potassium silver gold chloride K3AgAu2Cl9 (P-3m1) | r²SCAN+rVV10 | K 3p PDOS per atom integrated over occupied states 6.0 | occupied K 3p band centre relative to EF -13.25 eV | Ag 4d PDOS per atom integrated over occupied states 9.6 | occupied Ag 4d band centre relative to EF -3.47 eV | Au 5d PDOS per atom integrated over occupied states 9.3 | occupied Au 5d band centre relative to EF -3.95 eV
MgLaB3O7 (Cmme) | r2SCAN | O 2p PDOS per atom integrated over occupied states 4.9 | occupied O 2p band centre relative to the VBM -2.80 eV
Zr4GeSi3 (Pm) | r2SCAN | Zr 4d PDOS per atom integrated over occupied states 3.2 | occupied Zr 4d band centre relative to EF -2.36 eV | Ge 4s PDOS per atom integrated over occupied states 1.3 | occupied Ge 4s band centre relative to EF -9.66 eV | Ge 4p PDOS per atom integrated over occupied states 2.9 | occupied Ge 4p band centre relative to EF -3.75 eV
strontium zirconium nitride SrZrN2 (R-3m) | r2SCAN | Zr 4d PDOS per atom integrated over occupied states 2.0 | occupied Zr 4d band centre relative to the VBM -2.58 eV | N 2p PDOS per atom integrated over occupied states 4.4 | occupied N 2p band centre relative to the VBM -1.99 eV
In-Ga-Sn compound InGa2Sn2 (P4/mbm) | r2SCAN | Ga 4p PDOS per atom integrated over occupied states 1.9 | occupied Ga 4p band centre relative to EF -4.00 eV | Sn 5s PDOS per atom integrated over occupied states 1.5 | occupied Sn 5s band centre relative to EF -6.54 eV | Sn 5p PDOS per atom integrated over occupied states 2.2 | occupied Sn 5p band centre relative to EF -3.50 eV
Nb-V-Rh compound Nb2VRh (Ama2) | r2SCAN | Nb 4d PDOS per atom integrated over occupied states 4.3 | occupied Nb 4d band centre relative to EF -2.37 eV | V 3d PDOS per atom integrated over occupied states 3.8 | occupied V 3d band centre relative to EF -1.67 eV | Rh 4d PDOS per atom integrated over occupied states 8.1 | occupied Rh 4d band centre relative to EF -3.40 eV
Sc2RhAu (P4/mmm) | r2SCAN | Sc 3d PDOS per atom integrated over occupied states 1.8 | occupied Sc 3d band centre relative to EF -2.61 eV | Rh 4d PDOS per atom integrated over occupied states 8.4 | occupied Rh 4d band centre relative to EF -2.95 eV | Au 5d PDOS per atom integrated over occupied states 9.6 | occupied Au 5d band centre relative to EF -5.31 eV
tantalum vanadium germanide TaV2Ge6 (C222) | r2SCAN | Ge 4p PDOS per atom integrated over occupied states 2.7 | occupied Ge 4p band centre relative to EF -4.41 eV
lithium zinc indium fluoride LiZnInF6 (P4_2nm) | r2SCAN | F 2p PDOS per atom integrated over occupied states 5.7 | occupied F 2p band centre relative to the VBM -2.18 eV
strontium lanthanum gold oxide SrLaAuO3 (Cmcm) | r2SCAN | La 5d PDOS per atom integrated over occupied states 1.3 | occupied La 5d band centre relative to the VBM -2.40 eV | La 4f PDOS per atom integrated over occupied states 0.2 | occupied La 4f band centre relative to the VBM -1.19 eV | Au 5d PDOS per atom integrated over occupied states 9.3 | occupied Au 5d band centre relative to the VBM -3.27 eV
Na2PuCdSb2 (Pmc21) | r²SCAN+rVV10 | Pu 6d PDOS per atom integrated over occupied states 2.2 | Pu 5f PDOS per atom integrated over occupied states 5.7 | occupied Pu 5f band centre relative to EF -0.66 eV | Cd 4d PDOS per atom integrated over occupied states 10 | occupied Cd 4d band centre relative to EF -9.83 eV | Sb 5s PDOS per atom integrated over occupied states 1.6
La-Rh compound La7Rh3 (P6_3mc) | r2SCAN | La 5d PDOS per atom integrated over occupied states 2.2 | occupied La 5d band centre relative to EF -1.55 eV | La 4f PDOS per atom integrated over occupied states 0.2 | occupied La 4f band centre relative to EF -1.67 eV | Rh 4d PDOS per atom integrated over occupied states 8.3 | occupied Rh 4d band centre relative to EF -2.58 eV
Th-Ru-Tl compound Th2Ru2Tl (Cmmm) | r2SCAN | Th 6d PDOS per atom integrated over occupied states 2.6 | occupied Th 6d band centre relative to EF -2.54 eV | Th 5f PDOS per atom integrated over occupied states 0.7 | occupied Th 5f band centre relative to EF -1.70 eV | Ru 4d PDOS per atom integrated over occupied states 7.3 | occupied Ru 4d band centre relative to EF -2.25 eV
cesium vanadium oxide Cs2V4O9 (I-42d) | r²SCAN+U | Cs 5p PDOS per atom integrated over occupied states 6.0 | occupied Cs 5p band centre relative to the VBM -7.99 eV | V 3d PDOS per atom integrated over occupied states 3.0 | occupied V 3d band centre relative to the VBM -3.42 eV | O 2p PDOS per atom integrated over occupied states 4.9 | occupied O 2p band centre relative to the VBM -3.88 eV
Hf(SO4)2·4H2O (Fddd) | r²SCAN+rVV10 | O 2p PDOS per atom integrated over occupied states 4.9 | occupied O 2p band centre relative to the VBM -3.29 eV
yttrium titanium boride YTiB4 (P6/mmm) | r2SCAN | Y 4d PDOS per atom integrated over occupied states 2.1 | occupied Y 4d band centre relative to EF -2.63 eV | Ti 3d PDOS per atom integrated over occupied states 2.8 | occupied Ti 3d band centre relative to EF -2.66 eV | B 2p PDOS per atom integrated over occupied states 2.5 | occupied B 2p band centre relative to EF -3.89 eV